Calculated properties

formula, space group, case, method, remark, barrier to splitting gaseous H2S in r2SCAN [eV]
tetragonal Pd₈Bi, I4/mmm, (301) surface, r2SCAN meta-GGA, "on (301), with the saddle 0.71 eV below the gas", 0.00